{"compound": "triclinic C8H32Mg2N2O24", "space_group": "P-1", "method": "r²SCAN+rVV10", "absolute value of eQV_zz/h at the magnesium nucleus [MHz]": 1.87, "Mg NQR frequency ν_NQR (highest line) [MHz]": 0.558}
{"compound": "tetragonal PmCuOS", "space_group": "P4/nmm", "method": "r²SCAN", "absolute value of eQV_zz/h at the oxygen nucleus [MHz]": 0.757, "O NQR frequency ν_NQR (highest line) [MHz]": 0.227, "Vzz(S) [×10²¹ V/m²]": -1.24, "quadrupole asymmetry parameter for sulfur": 0.00, "absolute value of eQV_zz/h at the sulfur nucleus [MHz]": 2.08, "S NQR frequency ν_NQR (highest line) [MHz]": 1.04}
{"compound": "hexagonal Hf3Ni2RhAl3", "space_group": "P-62m", "method": "r²SCAN", "absolute value of eQV_zz/h at the nickel nucleus [MHz]": 19.5, "Ni NQR frequency ν_NQR (highest line) [MHz]": 9.76, "Vzz(Rh) [×10²¹ V/m²]": 6.14, "quadrupole asymmetry parameter for rhodium": 0.00, "Vzz(Al) [×10²¹ V/m²]": 0.32, "quadrupole asymmetry parameter for aluminum": 0.37}
{"compound": "monoclinic Cs2LiCu2Br6", "space_group": "C2/m", "method": "r²SCAN+U+rVV10", "absolute value of eQV_zz/h at the lithium nucleus [MHz]": 0.061, "Li NQR frequency ν_NQR (highest line) [MHz]": 0.031, "Vzz(Cu) [×10²¹ V/m²]": 9.19, "quadrupole asymmetry parameter for copper": 0.40, "absolute value of eQV_zz/h at the copper nucleus [MHz]": 48.9, "Cu NQR frequency ν_NQR (highest line) [MHz]": 25.1}
{"compound": "tetragonal SrScMg2", "space_group": "P4/mmm", "method": "r²SCAN", "absolute value of eQV_zz/h at the scandium nucleus [MHz]": 12.7, "Sc NQR frequency ν_NQR (highest line) [MHz]": 2.73, "Vzz(Mg) [×10²¹ V/m²]": -0.08, "quadrupole asymmetry parameter for magnesium": 0.00, "absolute value of eQV_zz/h at the magnesium nucleus [MHz]": 0.378, "Mg NQR frequency ν_NQR (highest line) [MHz]": 0.113}
{"compound": "rhombohedral Ba2NBr", "space_group": "R-3m", "method": "r²SCAN+rVV10", "absolute value of eQV_zz/h at the nitrogen nucleus [MHz]": 0.439, "N NQR frequency ν_NQR (highest line) [MHz]": 0.329, "Vzz(Br) [×10²¹ V/m²]": 4.83, "quadrupole asymmetry parameter for bromine": 0.00, "absolute value of eQV_zz/h at the bromine nucleus [MHz]": 36.0, "Br NQR frequency ν_NQR (highest line) [MHz]": 18.0}
{"compound": "rhombohedral ZnGeF6", "space_group": "R-3", "method": "r²SCAN", "absolute value of eQV_zz/h at the germanium nucleus [MHz]": 1.71, "Ge NQR frequency ν_NQR (highest line) [MHz]": 0.284, "Vzz(F) [×10²¹ V/m²]": 16.1, "quadrupole asymmetry parameter for fluorine": 0.20}
{"compound": "C9H12BrNO3S", "space_group": "P-1", "method": "r²SCAN+rVV10", "absolute value of eQV_zz/h at the sulfur nucleus [MHz]": 7.51, "S NQR frequency ν_NQR (highest line) [MHz]": 3.81, "Vzz(Br) [×10²¹ V/m²]": 73.1, "quadrupole asymmetry parameter for bromine": 0.04, "absolute value of eQV_zz/h at the bromine nucleus [MHz]": 546, "Br NQR frequency ν_NQR (highest line) [MHz]": 273}
{"compound": "cubic Ti4Zn2O", "space_group": "Fd-3m", "method": "r²SCAN", "absolute value of eQV_zz/h at the oxygen nucleus [MHz]": 0.080, "O NQR frequency ν_NQR (highest line) [MHz]": 0.024}
{"compound": "monoclinic RbLiSO4", "space_group": "P21/c", "method": "r²SCAN", "absolute value of eQV_zz/h at the lithium nucleus [MHz]": 0.050, "Li NQR frequency ν_NQR (highest line) [MHz]": 0.026, "Vzz(S) [×10²¹ V/m²]": 0.22, "quadrupole asymmetry parameter for sulfur": 0.34, "absolute value of eQV_zz/h at the sulfur nucleus [MHz]": 0.363, "S NQR frequency ν_NQR (highest line) [MHz]": 0.185}
{"compound": "orthorhombic Cs5BiH2", "space_group": "Cmcm", "method": "r²SCAN+rVV10", "absolute value of eQV_zz/h at the hydrogen nucleus [MHz]": 0.0024, "H NQR frequency ν_NQR (highest line) [MHz]": 0.0022}
{"compound": "rhombohedral CuInSeS", "space_group": "R3m", "method": "r²SCAN", "absolute value of eQV_zz/h at the sulfur nucleus [MHz]": 7.09, "S NQR frequency ν_NQR (highest line) [MHz]": 3.54}
{"compound": "triclinic Hg2TaV2S6", "space_group": "P-1", "method": "r²SCAN+rVV10", "absolute value of eQV_zz/h at the vanadium nucleus [MHz]": 4.02, "V NQR frequency ν_NQR (highest line) [MHz]": 0.851}
{"compound": "HfPd9Cu2", "space_group": "P4/mmm", "method": "r²SCAN", "absolute value of eQV_zz/h at the copper nucleus [MHz]": 0.217, "Cu NQR frequency ν_NQR (highest line) [MHz]": 0.109}
{"compound": "monoclinic NaBiSnS3", "space_group": "P21/m", "method": "r²SCAN+rVV10", "absolute value of eQV_zz/h at the bismuth nucleus [MHz]": 42.2, "Bi NQR frequency ν_NQR (highest line) [MHz]": 7.02, "Vzz(Sn) [×10²¹ V/m²]": -14.9, "quadrupole asymmetry parameter for tin": 0.39}
{"compound": "orthorhombic CsLiZrS3", "space_group": "Cmcm", "method": "r²SCAN", "absolute value of eQV_zz/h at the lithium nucleus [MHz]": 0.028, "Li NQR frequency ν_NQR (highest line) [MHz]": 0.015, "Vzz(Zr) [×10²¹ V/m²]": 2.99, "quadrupole asymmetry parameter for zirconium": 0.64, "absolute value of eQV_zz/h at the zirconium nucleus [MHz]": 12.7, "Zr NQR frequency ν_NQR (highest line) [MHz]": 3.58}